r2SCAN run on NaGeSb (P63mc, #186), (0001) in-plane biaxial strain of +2% finished: volume = 28.5 Å³/atom
HSE06+SOC run on 6R-CaSi2 finished: ratio of a-axis electrical conductivity to relaxation time at 300 K without doping = 160 ×10¹⁸ per Ω m s, ratio of a-axis electrical conductivity to relaxation time at 600 K without doping = 150 ×10¹⁸ per Ω m s, ratio of a-axis electrical conductivity to relaxation time at 900 K without doping = 150 ×10¹⁸ per Ω m s, undoped conductivity σ along lattice vector c divided by scattering time τ at 300 K = 110 ×10¹⁸ per Ω m s, undoped conductivity σ along lattice vector c divided by scattering time τ at 600 K = 110 ×10¹⁸ per Ω m s, undoped conductivity σ along lattice vector c divided by scattering time τ at 900 K = 110 ×10¹⁸ per Ω m s
SevenNet-l3i5 (machine-learned potential) run on GaPV2O8 (C2/m, #12), lattice fixed to that of AlGaV2O8 finished: lowest optical-branch frequency at the BZ center (negative for an imaginary mode) = 99.48 cm⁻¹
HSE06+SOC run on junction between AlAs1−xPx (x = 0.1875) and In0.3125Al0.3125Ga0.375As0.125P0.875 (substrate: GaAs0.8125P0.1875(001)) finished: ΔEc (second layer relative to the first layer) = 0.207 eV, ΔEv (first layer relative to the second layer) = -0.054 eV, theoretical band gap of the first layer = 1.973 eV, theoretical band gap of the second layer = 2.125 eV
HSE06 run on Ga2Sb4N3As3 (Pmm2), on the lattice of Ga2Al4N3As3 finished: density of electronic states g(E) within roughly 0.4 eV on either side of the Fermi level = 0.280 states/eV per atom
r2SCAN run on Ca2Pd5P2 (P4/mmm, #123) finished: CIE 1976 lightness = 82, a* = 2, colour coordinate b* = 3, chroma in the CIE L*a*b* colour space = 4
r²SCAN+U run on trirutile CoSb2O6, calculated at 300 K finished: cubic anharmonicity of the forces at classical thermal amplitudes as a percentage of the harmonic term = 13, percentage contribution of four-phonon processes to the scattering of heat-carrying phonons = 4, Wigner coherence term as a percentage of total κL = 1
PBEsol run on chalcopyrite AgAlS2 (I-42d, #122), (001) in-plane biaxial strain of +1.2% finished: lowest optical-branch frequency at the BZ center (negative for an imaginary mode) = 34.84 cm⁻¹, average lattice thermal conductivity at 300 K = 1.173 W/m·K, lattice thermal conductivity κ⊥ (normal to c) at 300 K = 1.236 W/m·K, lattice thermal conductivity κL along c at 300 K = 1.048 W/m·K, Tr(κL)/3 at 300 K with zero isotopic mass variance = 1.178 W/m·K
HSE06+D3 run on CuPI5 (P21, #4) finished: theoretical VBM–CBM gap = 0.00 eV
AM05 run on Hf3NbCN3 (Pm-3m, #221) finished: density of electronic states g(E) within roughly 0.2 eV on either side of the Fermi level = 0.319 states/eV per atom
r²SCAN shifted to the HSE06 gap run on Dy3S2Cl5 (Pnma, #62) finished: refractive index for 589 nm light polarised parallel to the a-axis = 2.21, RI at 589 nm (along b) = 2.16, index of refraction along c at a wavelength of 589 nm = 2.11
HSE06 run on amorphous SrTiO3, Ag at an interstitial site, site average (remark: this method missed its lab check; a learned potential made the glass; often inside a band) finished: vertical defect level above Ev, charge state +2 to +3 = -0.50 eV, vertical CTL (+2 → +3) depth from the CBM = 5.35 eV, vertical defect level above Ev, charge state +1 to +2 = -0.24 eV, vertical CTL (+1 → +2) depth from the CBM = 5.09 eV, vertical defect level above Ev, charge state 0 to -1 = 4.87 eV, vertical CTL (0 → -1) depth from the CBM = -0.06 eV
r²SCAN and r²SCAN+rVV10 run on Cu3TaTe3Se (R3m) finished: largest component of the Pockels tensor = 1.46 pm/V, (n³r)_max = 36.0 pm/V, max. EO figure of merit n³r/εr (εr parallel to the field) = 4.11 pm/V
r²SCAN+rVV10 run on Ni2RhTe6 (P-31m, #162) finished: Vzz at the Te nucleus = 12.0 ×10²¹ V/m², asymmetry parameter of the electric field gradient at Te = 0.45
r2SCAN run on Ni2IrGa3 (P4/mmm, #123) finished: CIE 1976 lightness = 74, a* = 3, colour coordinate b* = 5, chroma in the CIE L*a*b* colour space = 6
r²SCAN on a learned potential's paths run on Sr2IrPd3Sn4 (P-4m2, #115), Sr vacancy migration, path: the easiest that leads in all three directions finished: 3D migration barrier = 7.28 eV